Calculated properties

Compound, Symmetry, Method, Remark, Result
Zr3Ag2Zn4, "P-3m1, No. 164", r²SCAN, -, unit-cell volume (Z = 1) 157.6 Å³; volume per atom 17.51 Å³
RuCuTi2, "P4/mmm, No. 123", GGA-PBEsol, -, unit-cell volume 56.16 Å³; number of atoms in the cell 4; volume per atom 14.04 Å³
YbMg2Bi2, "P-3m1, No. 164", r2SCAN+rVV10, -, unit-cell volume 146.1 Å³; number of formula units Z 1
cubic Laves phase LuAl2, Fd-3m, vdW-DF3-opt2, -, unit-cell volume 456.2 Å³; number of atoms in the cell 24
Pt, "Fm-3m, No. 225", EAM (force field), -, unit-cell volume 60.24 Å³; number of atoms in the cell 4
K4NiP2S8, "P-1, No. 2", GGA-PBEsol, -, unit-cell volume (15 atoms) 380.5 Å³
Sn4RuP4, "P1, No. 1", HSE, -, unit-cell volume 196.2 Å³; number of formula units Z 1; volume per atom 21.80 Å³
YCuAl, "P-62m, No. 189", r²SCAN, -, unit-cell volume 171.1 Å³; number of formula units Z 3
Ag5CuSn2, Pm, GGA-PBE, -, unit-cell volume (8 atoms) 149.3 Å³
C16H38I2N4O2, P-1, r2SCAN+rVV10, -, unit-cell volume (Z = 1) 537.5 Å³
Ba8Pd3Au2, "Cmmm, No. 65", r²SCAN, -, unit-cell volume (26 atoms) 964.6 Å³; volume per atom 37.10 Å³
Mg3CdO4, "Imm2, No. 44", GGA-PBEsol, -, unit-cell volume 195.6 Å³; number of formula units Z 2; volume per atom 12.23 Å³
CuNi4Se5, Pmma, r2SCAN+rVV10, -, unit-cell volume 661.2 Å³; number of atoms in the cell 40
Ca4YO5, "I4/m, No. 87", r²SCAN, -, unit-cell volume (Z = 2) 274.4 Å³
ZrCrN2, "P-6m2, No. 187", GGA-PBEsol, not the ground state, unit-cell volume 49.17 Å³; number of formula units Z 1
VRh5Ir6, "Immm, No. 71", r²SCAN, -, unit-cell volume 332.9 Å³; number of formula units Z 2
hexagonal diamond Si, -, r²SCAN, -, unit-cell volume 80.45 Å³; number of atoms in the cell 4
Li3Cu2Al5S10, "P21, No. 4", r²SCAN, -, unit-cell volume (40 atoms) 766.0 Å³
Sr2CuGe, R3m, r²SCAN, -, unit-cell volume (hexagonal axes) 396.1 Å³; number of atoms in the cell 12; volume per atom 33.01 Å³
LiF, "Fm-3m, No. 225", PET-OMat-S (machine-learned potential), -, unit-cell volume 66.97 Å³; number of atoms in the cell 8; volume per atom 8.371 Å³
ZrTaC2, "R-3m, No. 166", PET-OMat-S (machine-learned potential), -, "unit-cell volume (hexagonal axes, 24 atoms) 289.5 Å³"
Hf2MoPd, "Fm-3m, No. 225", MS2, -, unit-cell volume (16 atoms) 279.0 Å³
BeGeSb2, "I-42d, No. 122", LDA, -, unit-cell volume 388.2 Å³; number of atoms in the cell 16
hexagonal GeO2, -, MACE-MPA-0 (machine-learned potential), -, unit-cell volume 129.3 Å³; number of atoms in the cell 9
Zn2SnSiAs4, "I-4, No. 82", r2SCAN+rVV10, -, unit-cell volume 368.8 Å³; number of atoms in the cell 16; volume per atom 23.05 Å³
ZrTi3N4, "Imma, No. 74", PET-OMAD-S (machine-learned potential), -, unit-cell volume 320.0 Å³; number of formula units Z 4
Sr4Al3GaGe4, "P-6m2, No. 187", GGA-PBEsol, -, unit-cell volume 295.2 Å³; number of atoms in the cell 12
Cr23C6, "Fm-3m, No. 225", GGA-PBEsol, -, unit-cell volume (116 atoms) 1137 Å³
LaRhBC, P4/nmm, GGA-PBEsol, -, unit-cell volume (8 atoms) 115.5 Å³
ZrNbMoN5, "Pnma, No. 62", r²SCAN, -, unit-cell volume (Z = 4) 423.4 Å³
wittichenite BiCu3S3, -, r2SCAN+rVV10, -, unit-cell volume 520.5 Å³; number of formula units Z 4
YGe3, "Cmcm, No. 63", GGA-PBEsol, -, unit-cell volume 320.3 Å³; number of formula units Z 4